DFT-r2SCAN predicts that BaY₄Si₅O₁₇ [P2₁/m, monoclinic] has an ε∞ of 3.05, a phonon contribution to the static permittivity of 6.60, a refractive index n of 1.75, a birefringence of 0.030, a sub-gap reflectivity R of 0.074 and a clamped-ion polarisability of 35.0 Å³ per formula unit.